Computed values

r²SCAN gives MoMnFeAl (F-43m) a shortest Mn–Al bond length of 2.59 Å, a shortest Mo–Fe bond length of 2.59 Å and a shortest Mo–Mn bond length of 2.59 Å.

HSE predicts that Sr_Hf in Sr₇Hf(BO₃)₆ (R3̄, no. 148) (remark: further charges may be stable) has a charge-state transition level (−1/−2) referenced to the VBM of 1.23 eV and a charge-state transition level (−1/−2) under the CBM of 4.90 eV.

r²SCAN predicts that Nb₆O (C2/m, no. 12) has a plasma energy of 3.76 eV, an RMS Fermi velocity of 3.78 ×10⁵ m/s, a ρ0λ product of 14.5 ×10⁻¹⁶ Ω m², a ħω_p,min of 3.20 eV, a plasma frequency along the direction where it is highest of 4.49 eV and an electrical resistivity times electron mean free path (ρ·λ) for transport along the best axis of 10.4 ×10⁻¹⁶ Ω m².

r2SCAN+rVV10 predicts that Sr₂ScP₂ (Ibam, no. 72) has an average partial charge on strontium by Bader partitioning of 1.38 e, an average partial charge on scandium by Bader partitioning of 1.41 e and an average partial charge on phosphorus by Bader partitioning of -2.08 e.

r²SCAN gives gadolinium trihydride (GdH₃) (P6₃/mmc, no. 194) (-2% biaxial strain in the (0001) plane) a magnetic moment of 1.75 μB/atom.

r²SCAN gives ZrTiSbP (P3̄m1, no. 164) an average partial charge on zirconium by Bader partitioning of 1.57 e, an average partial charge on titanium by Bader partitioning of 1.41 e, an average partial charge on antimony by Bader partitioning of -1.16 e and an average partial charge on phosphorus by Bader partitioning of -1.82 e.

r2SCAN+U gives CaNiAs₂O₇ (P2₁/c, no. 14) a shear modulus G of 43 GPa and an elastic modulus (E) of 112 GPa.

RPBE predicts that Sr₂Ca₂YbC₃P₂ (Pnma, no. 62) has a N adsorption energy (RPBE) of 0.39 eV.

r2SCAN with HSE06 band edges predicts that IrSn deposited on boron arsenide (110) (remark: this method failed its lab check) has an n-type Schottky barrier of 1.53 eV and a p-type Schottky barrier of 0.23 eV.

PET-OMAD-S (machine-learned potential) gives Zr₄Te₅S (C2/m, no. 12) (-1.5% biaxial strain in the (010) plane) an atomic volume of 24.8 Å³ per atom.

r2SCAN+rVV10 predicts that Ba₄PdBi₂Sb₂ (C2/m, no. 12) has an E_form of -1.01 eV/atom.

r²SCAN predicts that SiGe4 (R-3m) (at 3 GPa) has a conduction-band effective mass of 0.28 m₀.